Simulation summary

With DFT (PBEsol), we obtain for Ta2W2Ru (space group I4/mmm) a cell volume (10 atoms) of 159.6 Å³.